Simulation summary

| crystal | symmetry | theory | result |
|---|---|---|---|
| titanium(III) nitride | - | revPBE | conventional cell volume (Z = 4) 78.07 Å³ |
| PuSiPO | #26 | r2SCAN | conventional cell volume 149.3 Å³; number of atoms in the cell 8 |
| Ga4P2AsSb | #111 | PBEsol | conventional cell volume (8 atoms) 181.5 Å³; volume per atom 22.68 Å³ |
| FePd5Te | #123 | r2SCAN | conventional cell volume (7 atoms) 116.5 Å³; volume per atom 16.64 Å³ |
| Ga2PSb | #5 | PBE | conventional cell volume 201.5 Å³; number of formula units Z 2 |
| Rb2Ca2SbBi | #99 | r2SCAN | conventional cell volume 252.4 Å³; number of atoms in the cell 6; volume per atom 42.06 Å³ |
| Sr2PtAg | #11 | r2SCAN | conventional cell volume 228.2 Å³; number of atoms in the cell 8 |
| SrIrPH | #187 | r2SCAN+rVV10 | conventional cell volume 62.16 Å³; number of atoms in the cell 4; volume per atom 15.54 Å³ |